We ran r2SCAN on Y4C2SbS (P-6m2) and found that its 4d-projected local density of states at the Fermi level per eV per yttrium atom is 0.18, its 2p-projected local density of states at the Fermi level per eV per carbon atom is 0.013, its 5s-projected local density of states at the Fermi level per eV per antimony atom is 0.010, its 5p-projected local density of states at the Fermi level per eV per antimony atom is 0.41 and its 3p-projected local density of states at the Fermi level per eV per sulfur atom is 0.005.
When CaLaRu2Si2 (calcium lanthanum ruthenium silicide) (P4mm) is calculated with r2SCAN, the 3d-projected local density of states at the Fermi level per eV per calcium atom is 0.56, the 5d-projected local density of states at the Fermi level per eV per lanthanum atom is 1.02, the 4f-projected local density of states at the Fermi level per eV per lanthanum atom is 0.086, the 4d-projected local density of states at the Fermi level per eV per ruthenium atom is 0.40 and the 3p-projected local density of states at the Fermi level per eV per silicon atom is 0.30.
We ran r2SCAN on MgGa5Al intermetallic (P4/mmm) and found that its 4s-projected local density of states at the Fermi level per eV per gallium atom is 0.095, its 4p-projected local density of states at the Fermi level per eV per gallium atom is 0.27 and its 3p-projected local density of states at the Fermi level per eV per aluminum atom is 0.20.
When CuTa4Se8 (copper tantalum selenide) (P6_3/mmc) is calculated with r2SCAN, the 3d-projected local density of states at the Fermi level per eV per copper atom is 0.23, the 5d-projected local density of states at the Fermi level per eV per tantalum atom is 0.79 and the 4p-projected local density of states at the Fermi level per eV per selenium atom is 0.14.
When Pd5SiBi (P4/mmm) is calculated with r2SCAN, the 4d-projected local density of states at the Fermi level per eV per palladium atom is 0.25, the 3p-projected local density of states at the Fermi level per eV per silicon atom is 0.14, the 6s-projected local density of states at the Fermi level per eV per bismuth atom is 0.051 and the 6p-projected local density of states at the Fermi level per eV per bismuth atom is 0.75.
When ordered Hf0.375Zr0.5Ti0.125 (Pmm2) is calculated with r2SCAN, the 5d-projected local density of states at the Fermi level per eV per hafnium atom is 0.87, the 4d-projected local density of states at the Fermi level per eV per zirconium atom is 0.95 and the 3d-projected local density of states at the Fermi level per eV per titanium atom is 1.16.
We ran r2SCAN on CaY3Mg2 intermetallic (P4/mmm) and found that its 3d-projected local density of states at the Fermi level per eV per calcium atom is 0.66 and its 4d-projected local density of states at the Fermi level per eV per yttrium atom is 1.52.
When Zr6RuBr15 (Im-3m) is calculated with r2SCAN+rVV10, the 4d-projected local density of states at the Fermi level per eV per zirconium atom is 1.29, the 4d-projected local density of states at the Fermi level per eV per ruthenium atom is 0.027 and the 4p-projected local density of states at the Fermi level per eV per bromine atom is 0.078.
When MoRh2Cu intermetallic (I4/mmm) is calculated with r2SCAN, the 4d-projected local density of states at the Fermi level per eV per molybdenum atom is 0.71, the 4d-projected local density of states at the Fermi level per eV per rhodium atom is 0.43 and the 3d-projected local density of states at the Fermi level per eV per copper atom is 0.15.
We ran r2SCAN on Ta2La3As2N4 (I4/mmm) and found that its 5d-projected local density of states at the Fermi level per eV per lanthanum atom is 0.086, its 4f-projected local density of states at the Fermi level per eV per lanthanum atom is 0.037, its 5d-projected local density of states at the Fermi level per eV per tantalum atom is 0.30, its 4s-projected local density of states at the Fermi level per eV per arsenic atom is 0.002, its 4p-projected local density of states at the Fermi level per eV per arsenic atom is 0.15 and its 2p-projected local density of states at the Fermi level per eV per nitrogen atom is 0.026.
When CuAuGa2Se4 (copper gold gallium selenide) (I-42m) is calculated with r2SCAN, the 3d-projected local density of states at the Fermi level per eV per copper atom is 0.010, the 5d-projected local density of states at the Fermi level per eV per gold atom is 0.005, the 4s-projected local density of states at the Fermi level per eV per gallium atom is 0.00, the 4p-projected local density of states at the Fermi level per eV per gallium atom is 0.00 and the 4p-projected local density of states at the Fermi level per eV per selenium atom is 0.006.
We ran r2SCAN on Zr6CoSe2 (zirconium cobalt selenide) (P-62m) and found that its 4d-projected local density of states at the Fermi level per eV per zirconium atom is 0.61, its 3d-projected local density of states at the Fermi level per eV per cobalt atom is 0.61 and its 4p-projected local density of states at the Fermi level per eV per selenium atom is 0.042.